DFT results

SrAc2Si2O8 [R-3m] by r2SCAN+rVV10 => lowest optic-mode frequency ω_opt,min 58 cm⁻¹, wavenumber of the highest vibrational mode at the Brillouin zone center with TO–LO splitting 1060 cm⁻¹, combined spectral width of the hyperbolic regions 277 cm⁻¹, lowest polar transverse optical phonon frequency ωTO 58 cm⁻¹